Q: What does r2SCAN+U+rVV10 give for CdCoCl4 (C2/m)?
A: The nearest-neighbour Co–Cl distance is 2.46 Å and the nearest-neighbour Cd–Cl distance is 2.61 Å.

Q: What does r2SCAN+U+rVV10 give for KIn2TiBr6 (P-1)?
A: The nearest-neighbour Ti–Br distance is 2.55 Å, the nearest-neighbour In–Br distance is 3.12 Å and the nearest-neighbour K–Br distance is 3.19 Å.

Task: estimate the r2SCAN+rVV10 result for TlCl3 (C2/m).
Answer: nearest-neighbour Tl–Cl distance 2.61 Å

Q: What does r2SCAN give for Ga$_{3}$Ir$_{2}$Ru (Cmmm, no. 65)?
A: The nearest-neighbour Ru–Ga distance is 2.58 Å and the nearest-neighbour Ir–Ga distance is 2.59 Å.

Q: What does r2SCAN give for InLaSr (Pnma, no. 62)?
A: The nearest-neighbour La–In distance is 3.29 Å and the nearest-neighbour Sr–In distance is 3.61 Å.

Q: What does r2SCAN give for GaRuCr (I4mm, no. 107)?
A: The nearest-neighbour Ru–Ga distance is 2.58 Å and the nearest-neighbour Cr–Ru distance is 2.61 Å.

Task: estimate the r2SCAN result for CuCaSrGeSi$_{2}$ (Fmmm, no. 69).
Answer: nearest-neighbour Cu–Si distance 2.29 Å, nearest-neighbour Ge–Si distance 2.43 Å, nearest-neighbour Ca–Ge distance 3.22 Å and nearest-neighbour Sr–Ge distance 3.27 Å

Q: What does r2SCAN+rVV10 give for RhLiCl$_{4}$ (P2/m, no. 10)?
A: The nearest-neighbour Rh–Cl distance is 2.36 Å and the nearest-neighbour Li–Cl distance is 2.47 Å.

Q: What does r2SCAN+U give for WSrF$_{6}$ (R$\bar{3}$, no. 148)?
A: The nearest-neighbour W–F distance is 1.98 Å and the nearest-neighbour Sr–F distance is 2.42 Å.

Q: What does r2SCAN give for ZnZrLa$_{2}$ (P4mm, no. 99)?
A: The nearest-neighbour Zr–Zn distance is 2.86 Å, the nearest-neighbour La–Zn distance is 3.27 Å and the nearest-neighbour La–Zr distance is 3.45 Å.

Task: estimate the r2SCAN result for Cu$_{2}$AgPS$_{4}$ (I$\bar{4}$2m, no. 121).
Answer: nearest-neighbour P–S distance 2.08 Å, nearest-neighbour Cu–S distance 2.30 Å and nearest-neighbour Ag–S distance 2.55 Å

Task: estimate the r2SCAN+rVV10 result for AlAc$_{4}$Te$_{3}$ (Pm$\bar{3}$m, no. 221).
Answer: nearest-neighbour Ac–Te distance 3.34 Å and nearest-neighbour Al–Ac distance 3.34 Å

Q: What does r2SCAN give for Ti2Mo4Si5 (Ibam)?
A: The distance between nearest silicon atoms is 2.42 Å, the nearest-neighbour Mo–Si distance is 2.43 Å, the distance between nearest molybdenum atoms is 2.52 Å and the nearest-neighbour Ti–Si distance is 2.67 Å.

Q: What does r2SCAN+rVV10 give for K2LiPS4 (Fddd)?
A: The nearest-neighbour P–S distance is 2.05 Å, the nearest-neighbour Li–S distance is 2.35 Å and the nearest-neighbour K–S distance is 3.25 Å.

Task: estimate the r2SCAN result for Hf2CrAl3 (P63/mmc).
Answer: distance between nearest aluminum atoms 2.60 Å, nearest-neighbour Cr–Al distance 2.63 Å and nearest-neighbour Hf–Al distance 3.00 Å

Q: What does r2SCAN give for Au$_{5}$Ba$_{7}$ (C2/m, no. 12)?
A: The nearest-neighbour Ba–Au distance is 3.26 Å.

Task: estimate the r2SCAN result for Ti6TaRu5 (Immm).
Answer: nearest-neighbour Ti–Ru distance 2.64 Å and nearest-neighbour Ti–Ta distance 2.71 Å

Task: estimate the r2SCAN+rVV10 result for CdBaGeS$_{4}$ (Fdd2, no. 43).
Answer: nearest-neighbour Ge–S distance 2.20 Å, nearest-neighbour Cd–S distance 2.46 Å and nearest-neighbour Ba–S distance 3.18 Å

Q: What does r2SCAN give for Zn$_{2}$Ag$_{2}$Ca (I4/mmm, no. 139)?
A: The nearest-neighbour Ag–Zn distance is 2.54 Å and the nearest-neighbour Ca–Zn distance is 3.23 Å.

Task: estimate the r2SCAN+rVV10 result for W$_{2}$VSe$_{2}$S$_{4}$ (P3m1, no. 156).
Answer: nearest-neighbour W–S distance 2.42 Å and nearest-neighbour V–Se distance 2.46 Å

Task: estimate the r2SCAN result for Mg4Pd2Au3 (C2/m).
Answer: nearest-neighbour Mg–Au distance 2.72 Å and nearest-neighbour Mg–Pd distance 2.74 Å

Q: What does r2SCAN+rVV10 give for UPdTlSe$_{3}$ (Cmcm, no. 63)?
A: The nearest-neighbour Pd–Se distance is 2.52 Å, the nearest-neighbour U–Se distance is 2.78 Å and the nearest-neighbour Tl–Pd distance is 3.30 Å.

Task: estimate the r2SCAN+rVV10 result for VKRb$_{2}$S$_{4}$ (Pmmn, no. 59).
Answer: nearest-neighbour V–S distance 2.14 Å, nearest-neighbour K–S distance 3.16 Å and nearest-neighbour Rb–S distance 3.29 Å

Task: estimate the r2SCAN result for In$_{3}$Ta$_{4}$Zr$_{2}$C$_{3}$ (C2/c, no. 15).
Answer: nearest-neighbour Ta–C distance 2.18 Å, nearest-neighbour Zr–C distance 2.31 Å and nearest-neighbour Ta–In distance 3.05 Å

Q: What does r2SCAN give for AlZnNiLa (R3m, no. 160)?
A: The nearest-neighbour Ni–Al distance is 2.47 Å, the nearest-neighbour Zn–Al distance is 2.59 Å and the nearest-neighbour La–Ni distance is 2.80 Å.

Task: estimate the r2SCAN+rVV10 result for Ac$_{3}$CeRb$_{4}$S$_{8}$ (R$\bar{3}$m, no. 166).
Answer: nearest-neighbour Ce–S distance 2.91 Å, nearest-neighbour Ac–S distance 2.99 Å and nearest-neighbour Rb–S distance 3.37 Å

Task: estimate the r2SCAN result for Au$_{14}$MgGe (Amm2, no. 38).
Answer: nearest-neighbour Au–Ge distance 2.82 Å, nearest-neighbour Mg–Au distance 2.84 Å and distance between nearest gold atoms 2.88 Å

Task: estimate the r2SCAN result for CuIrZr$_{2}$ (Pmc2$_{1}$, no. 26).
Answer: nearest-neighbour Ir–Cu distance 2.71 Å and nearest-neighbour Zr–Ir distance 2.71 Å

Task: estimate the r2SCAN+rVV10 result for SnMgAg$_{2}$Se$_{4}$ (I$\bar{4}$2m, no. 121).
Answer: nearest-neighbour Sn–Se distance 2.55 Å, nearest-neighbour Mg–Se distance 2.59 Å and nearest-neighbour Ag–Se distance 2.63 Å

Q: What does r2SCAN+rVV10 give for DyNaRb$_{2}$Cl$_{6}$ (Fm$\bar{3}$m, no. 225)?
A: The nearest-neighbour Dy–Cl distance is 2.60 Å, the nearest-neighbour Na–Cl distance is 2.66 Å and the nearest-neighbour Rb–Cl distance is 3.72 Å.

Q: What does r2SCAN+U give for Na$_{2}$FeCO$_{7}$S (P2$_{1}$/m, no. 11)?
A: The nearest-neighbour C–O distance is 1.25 Å, the nearest-neighbour S–O distance is 1.47 Å, the nearest-neighbour Fe–O distance is 2.02 Å and the nearest-neighbour Na–O distance is 2.24 Å.

Q: What does r2SCAN+rVV10 give for RuAg$_{2}$O$_{2}$F$_{4}$ (C2/m, no. 12)?
A: The nearest-neighbour Ru–O distance is 1.74 Å, the nearest-neighbour Ru–F distance is 1.97 Å and the nearest-neighbour Ag–O distance is 2.11 Å.